First-principles data

(NF4)(HF2) (space group No. 119) by the Bethe-Salpeter equation for an X-ray absorption spectrum (on r²SCAN's bands) → BSE-calculated cross-section σ at the first peak of the nitrogen K-edge NEXAFS spectrum 30.464 Mb